Calculated properties

Compound, Symmetry, Functional, Volume of the unit cell (Z = 4) [Å³]
ScIr2Ga, Fm-3m, optB86b-vdW, 241.0